{"compound": "BeP2", "space_group": "C2/c", "system": "Li on Be's site", "method": "r2SCAN, against HSE06's band edges", "depth of the deepest CTL from the closest band edge [eV]": 0.14, "dopant acceptor level above the VBM [eV]": 0.14}
{"compound": "orthorhombic BaTiO3", "system": "oxygen-site vacancy", "method": "r2SCAN, against HSE06's band edges", "depth of the deepest CTL from the closest band edge [eV]": 0.32}
{"compound": "Sr3MoO6", "space_group": "R-3", "system": "interstitial Zn", "method": "r2SCAN, against HSE06's band edges", "depth of the deepest CTL from the closest band edge [eV]": 1.49}